DFT results

Task: estimate the r2SCAN with HSE06 band edges result for Ge on Li's site in Li2CaGeO4 (I-42m) (in the growth that favours it most).
Answer: formation energy E_f of the defect with charge -3 for a Fermi level at the top of the valence band 19.95 eV

Task: estimate the r2SCAN result for Ba4Pt3 (I-43d).
Answer: enthalpy of formation -0.8 eV atom⁻¹

Task: estimate the r2SCAN result for Tb2Fe3Si5 (P4/mnc).
Answer: elastic constant C11 308 GPa, elastic constant C12 58.2 GPa, elastic constant C13 79.8 GPa, elastic constant C33 221 GPa, elastic constant C44 114 GPa and elastic constant C66 108 GPa

Task: estimate the r2SCAN result for Zr8VSn2 (Immm).
Answer: enthalpy of formation -0.2 eV atom⁻¹

Q: What does HSE06 give for Magnéli phase trivanadium pentoxide (P2/c)?
A: The calculated energy band gap is 1.7 eV.
Experimentally, it has an optical gap of 0.62 eV (298 K).

Q: What does HSE06 + SOC give for thallium indium disulfide-III?
A: The σa/τ (undoped, 600 K) is 0.0016 ×10¹⁸ per Ω m s, the σa/τ (undoped, 900 K) is 0.042 ×10¹⁸ per Ω m s, the intrinsic σ/τ along c at 600 K is 0.0036 ×10¹⁸ per Ω m s and the intrinsic σ/τ along c at 900 K is 0.080 ×10¹⁸ per Ω m s.

Task: estimate the r2SCAN result for RhIrGe2 (P21/m).
Answer: worst-axis ρ0λ 25.9 ×10⁻¹⁶ Ω m²

Task: estimate the r2SCAN result for ZnSeO4·H2O (C2/c) (at 300 K).
Answer: volumetric heat capacity at constant volume 2.42 MJ/(m³ K)